Computed values

DFT-r2SCAN predicts that Ca$_3$BeN$_2$O (P4/mmm) has a Debye temperature from elastic constants of 575.6 K. DFT-r2SCAN gives O6RuSnSr2 (Fm-3m) a mean-field critical temperature of 44 K, a Curie–Weiss temperature of -134 K, a spin-wave bandwidth of 35 meV, a largest spin-wave velocity of 20 km/s and a minimum spin-wave velocity of 15 km/s.